DFT results

tetragonal Mg1 S1 Se4 Zn4 in I$\bar{4}$m2
functional: SevenNet-l3i5 (machine-learned potential)
softest optical mode frequency at q = 0 (negative if unstable): 44.02 1/cm

tetragonal Hf2 Nb1 O8 Y1 in I$\bar{4}$
functional: GGA-PBEsol
softest optical mode frequency at q = 0 (negative if unstable): 95.36 1/cm
average ε$_{∞}$: 5.191
orientationally averaged refractive index in the long-wavelength limit: 2.278
n$_{e}$ − n$_{o}$: -0.068

tetragonal Mo1 Nb2 W1 in P4/mmm
functional: PET-OMat-S (machine-learned potential)
softest optical mode frequency at q = 0 (negative if unstable): 121.8 1/cm

SrCuPF in P4/nmm
functional: r²SCAN
softest optical mode frequency at q = 0 (negative if unstable): 90.70 1/cm

hexagonal Nb1 Zr2 in P6/mmm
functional: HSE
softest optical mode frequency at q = 0 (negative if unstable): 70.44 1/cm

tetragonal Au1 Cu2 Zn1 in I$\bar{4}$m2
functional: GGA-PBEsol
softest optical mode frequency at q = 0 (negative if unstable): 96.93 1/cm

CrB-type niobium monoboride in Cmcm, +1.6% biaxial strain in the (001) plane, other dimensions held
functional: SevenNet-0 (machine-learned potential)
softest optical mode frequency at q = 0 (negative if unstable): 107.0 1/cm

monoclinic Cl4 Cs1 K2 Tl1 in P2/m, +2.4% biaxial strain in the (001) plane
functional: GGA-PBEsol
softest optical mode frequency at q = 0 (negative if unstable): 28.73 1/cm
average ε$_{∞}$: 2.814
orientationally averaged refractive index in the long-wavelength limit: 1.677